Calculated properties

Task: estimate the MS2 result for ZnCu2Ge (space group Fm-3m, #225).
Answer: conventional cell volume (Z = 4) 210.2 Å³

Q: What does MACE-MPA-0 (machine-learned potential) give for AgCuZnGeTe4 (space group I-4, #82)?
A: The conventional cell volume (Z = 2) is 480.6 Å³ and the volume per atom is 30.04 Å³.

Task: estimate the r2SCAN+D3(BJ) result for AlTaSe4 (space group P-6m2).
Answer: conventional cell volume (Z = 1) 132.8 Å³

Task: estimate the r²SCAN result for SnGe3 (space group P3m1).
Answer: conventional cell volume (4 atoms) 103.2 Å³ and volume per atom 25.80 Å³

Task: estimate the r²SCAN result for Ag4Zn5 (space group I4/mmm, #139).
Answer: conventional cell volume (Z = 2) 278.0 Å³

Task: estimate the optB88-vdW result for TiMo5Ge2 (space group P-4m2, #115).
Answer: conventional cell volume 123.1 Å³ and number of formula units Z 1

Task: estimate the r2SCAN+D3(BJ) result for HfSnS2Se2 (space group Cm, #8).
Answer: conventional cell volume (12 atoms) 294.9 Å³

Task: estimate the r²SCAN result for NaBC4O8 (space group Cmcm, #63).
Answer: conventional cell volume 648.5 Å³ and number of atoms in the cell 56